First-principles data

Crystal, Symmetry, Functional, Result
La2ZnAl, Fm-3m, r2SCAN, mean Bader basin volume (La) 25.8 Å³; mean Bader basin volume (Zn) 26.0 Å³; mean Bader basin volume (Al) 31.8 Å³
BiMg2VO6, Cmcm, r2SCAN, mean Bader basin volume (Bi) 21.6 Å³; mean Bader basin volume (Mg) 5.0 Å³; mean Bader basin volume (V) 7.3 Å³; mean Bader basin volume (O) 15.6 Å³
MgZn2F6, P42/mnm, r2SCAN, mean Bader basin volume (Mg) 4.5 Å³; mean Bader basin volume (Zn) 8.6 Å³; mean Bader basin volume (F) 13.3 Å³
C13H10O3S4, P-1, r²SCAN+rVV10, mean Bader basin volume (C) 9.4 Å³; mean Bader basin volume (H) 6.5 Å³; mean Bader basin volume (O) 17.7 Å³; mean Bader basin volume (S) 24.5 Å³
tetragonal TiVMnCo intermetallic, No. 99, r2SCAN, mean Bader basin volume (Ti) 9.6 Å³; mean Bader basin volume (V) 10.2 Å³; mean Bader basin volume (Mn) 14.7 Å³; mean Bader basin volume (Co) 15.2 Å³
monoclinic palladium silver arsenide (Pd₆AgAs), No. 12, r2SCAN, mean Bader basin volume (Pd) 15.6 Å³; mean Bader basin volume (Ag) 15.6 Å³; mean Bader basin volume (As) 13.7 Å³
orthorhombic thulium manganese germanide (TmMnGe), No. 62, r2SCAN, mean Bader basin volume (Tm) 16.2 Å³; mean Bader basin volume (Mn) 16.1 Å³; mean Bader basin volume (Ge) 25.2 Å³
Ti3NbFe, C2/m, r2SCAN, mean Bader basin volume (Ti) 13.7 Å³; mean Bader basin volume (Nb) 21.7 Å³; mean Bader basin volume (Fe) 17.2 Å³
cubic chromium iron ruthenium silicide (CrFeRuSi), No. 216, r2SCAN, mean Bader basin volume (Cr) 9.0 Å³; mean Bader basin volume (Fe) 11.2 Å³; mean Bader basin volume (Ru) 15.9 Å³; mean Bader basin volume (Si) 11.2 Å³
monoclinic Rh₇Sn₃ intermetallic, No. 12, r2SCAN, mean Bader basin volume (Rh) 15.8 Å³; mean Bader basin volume (Sn) 14.5 Å³
monoclinic lanthanum silver telluride (LaAgTe₂), No. 14, r²SCAN+rVV10, mean Bader basin volume (Ag) 21.5 Å³; mean Bader basin volume (La) 23.3 Å³; mean Bader basin volume (Te) 37.1 Å³
orthorhombic barium gold aluminum selenide (BaAu₂AlSe₄), No. 23, r²SCAN+rVV10, mean Bader basin volume (Ba) 26.3 Å³; mean Bader basin volume (Au) 24.1 Å³; mean Bader basin volume (Al) 6.1 Å³; mean Bader basin volume (Se) 31.3 Å³
tetragonal LaY₂Ag intermetallic, No. 99, r2SCAN, mean Bader basin volume (La) 32.3 Å³; mean Bader basin volume (Y) 27.1 Å³; mean Bader basin volume (Ag) 32.5 Å³
rhombohedral Sb8 Se3, No. 166, r²SCAN+rVV10, mean Bader basin volume (Sb) 29.2 Å³; mean Bader basin volume (Se) 29.3 Å³
triclinic Cr1 O8 P2 V1, No. 1, r²SCAN+U, mean Bader basin volume (Cr) 8.4 Å³; mean Bader basin volume (V) 7.8 Å³; mean Bader basin volume (P) 2.8 Å³; mean Bader basin volume (O) 14.6 Å³
C7H3BaNO4, C2/c, r²SCAN+rVV10, mean Bader basin volume (Ba) 24.7 Å³; mean Bader basin volume (C) 8.1 Å³; mean Bader basin volume (O) 16.5 Å³; mean Bader basin volume (N) 14.4 Å³; mean Bader basin volume (H) 5.9 Å³
orthorhombic BaInGa₂Sn intermetallic, No. 44, r2SCAN, mean Bader basin volume (Ba) 28.5 Å³; mean Bader basin volume (In) 26.6 Å³; mean Bader basin volume (Ga) 23.8 Å³; mean Bader basin volume (Sn) 32.2 Å³
orthorhombic Ni₃Rh₂Cu intermetallic, No. 70, r2SCAN, mean Bader basin volume (Ni) 10.7 Å³; mean Bader basin volume (Rh) 14.5 Å³; mean Bader basin volume (Cu) 10.6 Å³
orthorhombic lanthanum nickel germanide (La₄Ni₃Ge₁₂), No. 25, r2SCAN, mean Bader basin volume (La) 21.6 Å³; mean Bader basin volume (Ni) 14.3 Å³; mean Bader basin volume (Ge) 21.3 Å³
orthorhombic Y₅Ni₂Al₃ intermetallic, No. 63, r2SCAN, mean Bader basin volume (Y) 19.6 Å³; mean Bader basin volume (Ni) 25.4 Å³; mean Bader basin volume (Al) 26.5 Å³
hexagonal SrNi₃Au₂ intermetallic, No. 191, r2SCAN, mean Bader basin volume (Sr) 17.1 Å³; mean Bader basin volume (Ni) 14.8 Å³; mean Bader basin volume (Au) 20.4 Å³
Mn2Pd9Cu, P4/mmm, r2SCAN, mean Bader basin volume (Mn) 10.7 Å³; mean Bader basin volume (Pd) 15.8 Å³; mean Bader basin volume (Cu) 11.3 Å³
cubic calcium iridium germanide (Ca₃Ir₄Ge₁₃), No. 223, r2SCAN, mean Bader basin volume (Ca) 12.9 Å³; mean Bader basin volume (Ir) 21.9 Å³; mean Bader basin volume (Ge) 18.7 Å³
monoclinic Hf₂Ni intermetallic, No. 12, r2SCAN, mean Bader basin volume (Hf) 17.8 Å³; mean Bader basin volume (Ni) 18.8 Å³
tetragonal Y₂Pd₉Cu intermetallic, No. 123, r2SCAN, mean Bader basin volume (Y) 13.0 Å³; mean Bader basin volume (Pd) 17.4 Å³; mean Bader basin volume (Cu) 11.7 Å³
Ti4ZnAl11, P4mm, r2SCAN, mean Bader basin volume (Ti) 12.1 Å³; mean Bader basin volume (Zn) 17.2 Å³; mean Bader basin volume (Al) 16.6 Å³
monoclinic Ba6 F1 Ge2 N1, No. 14, r²SCAN+rVV10, mean Bader basin volume (Ba) 30.1 Å³; mean Bader basin volume (Ge) 50.9 Å³; mean Bader basin volume (N) 18.4 Å³; mean Bader basin volume (F) 15.2 Å³
Ti3TaIn2, P4/mmm, r2SCAN, mean Bader basin volume (Ti) 13.0 Å³; mean Bader basin volume (Ta) 22.7 Å³; mean Bader basin volume (In) 25.0 Å³
monoclinic potassium lead sulfide (K₃PbS₃), No. 12, r²SCAN+rVV10, mean Bader basin volume (K) 23.2 Å³; mean Bader basin volume (Pb) 25.1 Å³; mean Bader basin volume (S) 40.8 Å³
trigonal barium manganese ruthenium oxide (Ba₃MnRu₂O₉), No. 164, r²SCAN+U, mean Bader basin volume (Ba) 20.9 Å³; mean Bader basin volume (Mn) 9.0 Å³; mean Bader basin volume (Ru) 9.8 Å³; mean Bader basin volume (O) 12.0 Å³
monoclinic Mg₄PtSn intermetallic, No. 15, r2SCAN, mean Bader basin volume (Mg) 8.6 Å³; mean Bader basin volume (Pt) 40.8 Å³; mean Bader basin volume (Sn) 56.2 Å³
monoclinic cobalt vanadium oxide (CoV₂O₆), No. 15, r²SCAN+U, mean Bader basin volume (Co) 9.2 Å³; mean Bader basin volume (V) 7.4 Å³; mean Bader basin volume (O) 15.7 Å³